Calculated properties

Tl3Dy2SbTe6 (space group C2/m) | r2SCAN+rVV10 | volume of the conventional unit cell 812.6 Å³ | number of formula units Z 2
Mg₂Zn₃Te₅ (space group Imm2) | PBEsol+U | volume of the conventional unit cell 593.1 Å³ | number of formula units Z 2 | volume per atom 29.65 Å³
Li₂BaNb₂O₇ (space group C2/m) | r2SCAN | volume of the conventional unit cell (Z = 2) 288.5 Å³
SrAgInP2 (space group P3m1) | r2SCAN | volume of the conventional unit cell 118.9 Å³ | number of atoms in the cell 5
strontium sulfite (SrSO₃) (space group R3m) | r2SCAN+rVV10 | volume of the conventional unit cell (hexagonal axes) 220.2 Å³ | number of atoms in the cell 15 | volume per atom 14.68 Å³
ScNi₄Pt (space group Cmmm) | MACE-MPA-0 (machine-learned potential) | volume of the conventional unit cell 166.2 Å³ | number of formula units Z 2
Cu₂CdGeTe₃S (space group Cm) | r2SCAN+rVV10 | volume of the conventional unit cell 412.6 Å³ | number of formula units Z 2 | volume per atom 25.79 Å³
Ti2Nb2B3 (space group R-3m) | MACE-MPA-0 (machine-learned potential) | volume of the conventional unit cell (hexagonal axes) 271.4 Å³ | number of atoms in the cell 21 | volume per atom 12.92 Å³
half-Heusler NbCoSb (space group F-43m) | r2SCAN | volume of the conventional unit cell (12 atoms) 210.4 Å³ | volume per atom 17.53 Å³
Zr4CdIn2 (space group Cmmm) | r2SCAN | volume of the conventional unit cell 307.3 Å³ | number of atoms in the cell 14
VCr₂CoRh₄ (space group I4/mmm) | PBEsol (remark: doubtful) | volume of the conventional unit cell 200.8 Å³ | number of atoms in the cell 16
Ba₆Zn₂HgIn₃ (space group Immm) | r2SCAN | volume of the conventional unit cell 888.1 Å³ | number of formula units Z 2
SrMg₂SnH₈ (space group P-3m1) | LDA | volume of the conventional unit cell (12 atoms) 183.0 Å³
InScO₃ (space group C2/m) | PET-OMAD-S (machine-learned potential) | volume of the conventional unit cell 251.4 Å³ | number of formula units Z 4 | volume per atom 12.57 Å³
strontium aluminum niobate (Sr₂AlNbO₆) (space group P4/mmm) | PBE | volume of the conventional unit cell 123.5 Å³ | number of atoms in the cell 10 | volume per atom 12.35 Å³
AlSi (space group P-1) | r2SCAN | volume of the conventional unit cell 79.92 Å³ | number of atoms in the cell 4